With r²SCAN, we obtain for FrCuH4 in C2/m a calculated bandgap energy of 1.86 eV.